{"formula": "KBiSnS3 (potassium bismuth tin sulfide)", "sg": "P2_1/m, no. 11", "xc": "r²SCAN+rVV10 shifted to the HSE06 gap", "refractive index for 589 nm light polarised at an angle of 6° to the a-axis": 3.11, "real part of the refractive index for E ∥ b at 589 nm": 3.16, "refractive index approximately perpendicular to (001) at a wavelength of 589 nm": 3.24}
{"formula": "cubic thallium manganese chloride", "xc": "r²SCAN+U+rVV10", "incompressibility [GPa]": 41}
{"formula": "Ba2CaMg", "sg": "P4mm", "xc": "r²SCAN", "magnetisation μ_0M [T]": 0.016, "spin polarisation at the Fermi level [%]": 32}
{"formula": "KNdS4Si", "sg": "P2_1, no. 4", "xc": "HSE06", "remark": "4f levels left out", "calculated energy band gap [eV]": 3.60}